Computed values

1. Mg2ZnSe2S (#36), conduction electrons: HSE06 + SOC Seebeck coefficient at 600 K (doping 1e+18 per cm³) -381 μV/K, Seebeck coefficient at 600 K (doping 1e+19 per cm³) -193 μV/K, Seebeck coefficient at 600 K (doping 1e+20 per cm³) -60 μV/K
2. KMnF2Cl2 (#123): r2SCAN meta-GGA lowest optical phonon at the zone centre (negative if imaginary) 90.68 cm⁻¹